Computed values

[r²SCAN] GaAl4As5 (Cm, monoclinic): cell volume V (20 atoms) = 457.2 Å³
[r2SCAN+rVV10] Li2Sr3Ge3 (Cmcm, orthorhombic): cell volume V (32 atoms) = 801.0 Å³, volume per atom = 25.03 Å³
[DFT-LDA] TiSi5C6 (R3): cell volume V (hexagonal axes, 36 atoms) = 380.7 Å³, volume per atom = 10.58 Å³
[HISS] TaNb3S8 (Immm, orthorhombic) (remark: doubtful: the cells may differ in a second way, such as a distortion that only some of them made, so their differences needn't come from the stated change): cell volume V = 484.5 Å³, number of atoms in the cell = 24
[rev-vdW-DF2] SnClI (Pnma, orthorhombic): cell volume V = 373.1 Å³, number of formula units Z = 4
[PET-MAD-S 1.6 (machine-learned potential)] LuSeF (Cmcm, orthorhombic): cell volume V = 245.2 Å³, number of atoms in the cell = 12
[PET-MAD-S 1.6 (machine-learned potential)] alpha-GeTe (R3m): cell volume V (hexagonal axes, Z = 3) = 167.1 Å³
[r²SCAN] CaSnSe2 (R-3m, rhombohedral): cell volume V (hexagonal axes, 12 atoms) = 327.0 Å³
[r²SCAN] ScAlN2 (P4/mmm, tetragonal): cell volume V = 40.22 Å³, number of atoms in the cell = 4, volume per atom = 10.06 Å³
[GGA-PBEsol] In2Ga3AsP4 (Imm2, orthorhombic): cell volume V = 452.5 Å³, number of atoms in the cell = 20
[GGA-PBEsol] La2NBi (P4/nmm, tetragonal): cell volume V = 213.7 Å³, number of atoms in the cell = 8, volume per atom = 26.72 Å³
[r²SCAN] ScRhZn2 (I4/mmm, tetragonal): cell volume V (Z = 2) = 121.3 Å³